r2SCAN+rVV10 run on C26H18N4 (space group P-1, no. 2) finished: ratio of bulk to shear moduli (K/G) = 2.09, longitudinal speed of sound = 3.78 km/s, transverse speed of sound = 2.04 km/s, average speed of sound = 2.28 km/s, Debye temperature = 319 K, minimum phonon thermal conductivity = 0.97 W/mK
r2SCAN run on ScRhPdGa intermetallic (space group I-4m2, no. 119) (remark: metallic, and in good metals electrons carry most of the heat) finished: ratio of bulk to shear moduli (K/G) = 2.61, longitudinal speed of sound = 5.26 km/s, transverse speed of sound = 2.65 km/s, average speed of sound = 2.97 km/s, Debye temperature = 356 K, minimum phonon thermal conductivity = 0.95 W/mK
r2SCAN run on Sr3Ga2N4 (strontium gallium nitride) (space group C2/c, no. 15) finished: ratio of bulk to shear moduli (K/G) = 1.78, longitudinal speed of sound = 5.64 km/s, transverse speed of sound = 3.20 km/s, average speed of sound = 3.55 km/s, Debye temperature = 423 K, minimum phonon thermal conductivity = 1.1 W/mK
r2SCAN run on BaF7P (space group P-1, no. 2) finished: ratio of bulk to shear moduli (K/G) = 2.01, longitudinal speed of sound = 3.53 km/s, transverse speed of sound = 1.93 km/s, average speed of sound = 2.15 km/s, Debye temperature = 269 K, minimum phonon thermal conductivity = 0.73 W/mK
r2SCAN run on BaZn3Al2 (space group Cmcm) (remark: metallic, and in good metals electrons carry most of the heat) finished: ratio of bulk to shear moduli (K/G) = 2.04, longitudinal speed of sound = 4.22 km/s, transverse speed of sound = 2.30 km/s, average speed of sound = 2.56 km/s, Debye temperature = 279 K, minimum phonon thermal conductivity = 0.65 W/mK
r2SCAN run on Cs2Pa3PuO12 (space group R-3m) finished: ratio of bulk to shear moduli (K/G) = 1.82, longitudinal speed of sound = 4.36 km/s, transverse speed of sound = 2.46 km/s, average speed of sound = 2.73 km/s, Debye temperature = 300 K, minimum phonon thermal conductivity = 0.70 W/mK
r2SCAN run on Zr4SnN3 (zirconium tin nitride) (space group P63/mmc, no. 194) (remark: metallic, and in good metals electrons carry most of the heat) finished: ratio of bulk to shear moduli (K/G) = 1.75, longitudinal speed of sound = 6.69 km/s, transverse speed of sound = 3.81 km/s, average speed of sound = 4.23 km/s, Debye temperature = 515 K, minimum phonon thermal conductivity = 1.3 W/mK
r2SCAN run on Pt3Ag2 intermetallic (space group R-3m, no. 166) (remark: metallic, and in good metals electrons carry most of the heat) finished: ratio of bulk to shear moduli (K/G) = 3.31, longitudinal speed of sound = 4.05 km/s, transverse speed of sound = 1.88 km/s, average speed of sound = 2.12 km/s, Debye temperature = 251 K, minimum phonon thermal conductivity = 0.69 W/mK
r2SCAN run on CaAlH5 (space group P21/c) finished: ratio of bulk to shear moduli (K/G) = 1.65, longitudinal speed of sound = 7.03 km/s, transverse speed of sound = 4.07 km/s, average speed of sound = 4.51 km/s, Debye temperature = 626 K, minimum phonon thermal conductivity = 1.8 W/mK
r2SCAN run on TaCoNiRu (space group Pmmm) (remark: metallic, and in good metals electrons carry most of the heat) finished: ratio of bulk to shear moduli (K/G) = 2.02, longitudinal speed of sound = 5.56 km/s, transverse speed of sound = 3.03 km/s, average speed of sound = 3.38 km/s, Debye temperature = 429 K, minimum phonon thermal conductivity = 1.2 W/mK
r2SCAN run on TiPd2Au intermetallic (space group Pmmn, no. 59) (remark: metallic, and in good metals electrons carry most of the heat) finished: ratio of bulk to shear moduli (K/G) = 3.08, longitudinal speed of sound = 4.65 km/s, transverse speed of sound = 2.21 km/s, average speed of sound = 2.49 km/s, Debye temperature = 298 K, minimum phonon thermal conductivity = 0.81 W/mK
r2SCAN run on Pt8Si2B (space group C2/m) (remark: metallic, and in good metals electrons carry most of the heat) finished: ratio of bulk to shear moduli (K/G) = 4.57, longitudinal speed of sound = 4.25 km/s, transverse speed of sound = 1.75 km/s, average speed of sound = 1.98 km/s, Debye temperature = 238 K, minimum phonon thermal conductivity = 0.70 W/mK
r2SCAN run on LaCoN3 (lanthanum cobalt nitride) (space group C2/m, no. 12) finished: ratio of bulk to shear moduli (K/G) = 3.65, longitudinal speed of sound = 4.68 km/s, transverse speed of sound = 2.10 km/s, average speed of sound = 2.37 km/s, Debye temperature = 281 K, minimum phonon thermal conductivity = 0.79 W/mK
r2SCAN run on LaAu2GaAl intermetallic (space group I-4m2, no. 119) (remark: metallic, and in good metals electrons carry most of the heat) finished: ratio of bulk to shear moduli (K/G) = 3.13, longitudinal speed of sound = 3.81 km/s, transverse speed of sound = 1.81 km/s, average speed of sound = 2.03 km/s, Debye temperature = 219 K, minimum phonon thermal conductivity = 0.54 W/mK
r2SCAN run on La5AuSi2 (lanthanum gold silicide) (space group I4/mcm, no. 140) (remark: metallic, and in good metals electrons carry most of the heat) finished: ratio of bulk to shear moduli (K/G) = 3.14, longitudinal speed of sound = 3.26 km/s, transverse speed of sound = 1.54 km/s, average speed of sound = 1.73 km/s, Debye temperature = 168 K, minimum phonon thermal conductivity = 0.37 W/mK
r2SCAN run on Na5ReO6 (space group C2/m) finished: ratio of bulk to shear moduli (K/G) = 1.43, longitudinal speed of sound = 5.20 km/s, transverse speed of sound = 3.13 km/s, average speed of sound = 3.46 km/s, Debye temperature = 452 K, minimum phonon thermal conductivity = 1.2 W/mK
r2SCAN run on Mg2NbPt9 intermetallic (space group P4/mmm, no. 123) (remark: metallic, and in good metals electrons carry most of the heat) finished: ratio of bulk to shear moduli (K/G) = 2.26, longitudinal speed of sound = 4.56 km/s, transverse speed of sound = 2.41 km/s, average speed of sound = 2.69 km/s, Debye temperature = 323 K, minimum phonon thermal conductivity = 0.85 W/mK
r2SCAN run on stannite Cu2ZnSiS4 (space group I-42m) finished: ratio of bulk to shear moduli (K/G) = 2.29, longitudinal speed of sound = 5.88 km/s, transverse speed of sound = 3.09 km/s, average speed of sound = 3.45 km/s, Debye temperature = 393 K, minimum phonon thermal conductivity = 0.98 W/mK
r2SCAN run on WC-type CCr (space group P-6m2, no. 187) (remark: metallic, and in good metals electrons carry most of the heat) finished: ratio of bulk to shear moduli (K/G) = 1.41, longitudinal speed of sound = 10.4 km/s, transverse speed of sound = 6.28 km/s, average speed of sound = 6.94 km/s, Debye temperature = 1026 K, minimum phonon thermal conductivity = 3.1 W/mK
r2SCAN run on Sm3TlC (space group Pm-3m) (remark: metallic, and in good metals electrons carry most of the heat) finished: ratio of bulk to shear moduli (K/G) = 1.29, longitudinal speed of sound = 4.17 km/s, transverse speed of sound = 2.57 km/s, average speed of sound = 2.84 km/s, Debye temperature = 287 K, minimum phonon thermal conductivity = 0.60 W/mK
r2SCAN run on GdPd3 intermetallic (space group Pm-3m, no. 221) (remark: metallic, and in good metals electrons carry most of the heat) finished: ratio of bulk to shear moduli (K/G) = 2.38, longitudinal speed of sound = 4.31 km/s, transverse speed of sound = 2.24 km/s, average speed of sound = 2.51 km/s, Debye temperature = 288 K, minimum phonon thermal conductivity = 0.73 W/mK
r2SCAN+U run on Na3Li3Fe2F12 (space group Ia-3d) finished: ratio of bulk to shear moduli (K/G) = 1.90, longitudinal speed of sound = 5.17 km/s, transverse speed of sound = 2.88 km/s, average speed of sound = 3.20 km/s, Debye temperature = 420 K, minimum phonon thermal conductivity = 1.2 W/mK
r2SCAN run on SrAuGe2 (strontium gold germanide) (space group Cmcm, no. 63) (remark: metallic, and in good metals electrons carry most of the heat) finished: ratio of bulk to shear moduli (K/G) = 3.26, longitudinal speed of sound = 3.46 km/s, transverse speed of sound = 1.61 km/s, average speed of sound = 1.82 km/s, Debye temperature = 190 K, minimum phonon thermal conductivity = 0.46 W/mK
r2SCAN run on HfFe6P4 (hafnium iron phosphide) (space group P-6m2, no. 187) (remark: metallic, and in good metals electrons carry most of the heat) finished: ratio of bulk to shear moduli (K/G) = 1.36, longitudinal speed of sound = 6.20 km/s, transverse speed of sound = 3.78 km/s, average speed of sound = 4.17 km/s, Debye temperature = 546 K, minimum phonon thermal conductivity = 1.5 W/mK
r2SCAN run on Fe3Rh intermetallic (space group P4/mmm, no. 123) (remark: metallic, and in good metals electrons carry most of the heat) finished: ratio of bulk to shear moduli (K/G) = 2.17, longitudinal speed of sound = 6.03 km/s, transverse speed of sound = 3.22 km/s, average speed of sound = 3.60 km/s, Debye temperature = 460 K, minimum phonon thermal conductivity = 1.3 W/mK
r2SCAN+rVV10 run on SeTe4Y5 (space group I4/mmm, no. 139) (remark: metallic, and in good metals electrons carry most of the heat) finished: ratio of bulk to shear moduli (K/G) = 2.29, longitudinal speed of sound = 4.14 km/s, transverse speed of sound = 2.17 km/s, average speed of sound = 2.43 km/s, Debye temperature = 239 K, minimum phonon thermal conductivity = 0.51 W/mK
r2SCAN run on LaNiAs2 (lanthanum nickel arsenide) (space group Cmcm, no. 63) (remark: metallic, and in good metals electrons carry most of the heat) finished: ratio of bulk to shear moduli (K/G) = 2.51, longitudinal speed of sound = 4.55 km/s, transverse speed of sound = 2.32 km/s, average speed of sound = 2.60 km/s, Debye temperature = 286 K, minimum phonon thermal conductivity = 0.70 W/mK
r2SCAN run on Y2MgRh4Ga3 intermetallic (space group P-4m2, no. 115) (remark: metallic, and in good metals electrons carry most of the heat) finished: ratio of bulk to shear moduli (K/G) = 5.33, longitudinal speed of sound = 4.51 km/s, transverse speed of sound = 1.75 km/s, average speed of sound = 1.98 km/s, Debye temperature = 225 K, minimum phonon thermal conductivity = 0.65 W/mK
r2SCAN+U run on MnSc2TeO8 (space group Cmmm) finished: ratio of bulk to shear moduli (K/G) = 1.90, longitudinal speed of sound = 8.06 km/s, transverse speed of sound = 4.48 km/s, average speed of sound = 4.99 km/s, Debye temperature = 663 K, minimum phonon thermal conductivity = 1.9 W/mK
r2SCAN run on AlP (space group P42/mnm) finished: ratio of bulk to shear moduli (K/G) = 2.37, longitudinal speed of sound = 7.59 km/s, transverse speed of sound = 3.95 km/s, average speed of sound = 4.42 km/s, Debye temperature = 473 K, minimum phonon thermal conductivity = 1.1 W/mK [experiment: AlP (F-43m): Debye temperature 687 K (300 K)]
r2SCAN run on Ba4B2ON4 (space group Cmce) finished: ratio of bulk to shear moduli (K/G) = 3.22, longitudinal speed of sound = 4.05 km/s, transverse speed of sound = 1.90 km/s, average speed of sound = 2.14 km/s, Debye temperature = 238 K, minimum phonon thermal conductivity = 0.61 W/mK
r2SCAN run on HfPtCu intermetallic (space group I4mm, no. 107) (remark: metallic, and in good metals electrons carry most of the heat) finished: ratio of bulk to shear moduli (K/G) = 2.61, longitudinal speed of sound = 4.27 km/s, transverse speed of sound = 2.15 km/s, average speed of sound = 2.41 km/s, Debye temperature = 284 K, minimum phonon thermal conductivity = 0.75 W/mK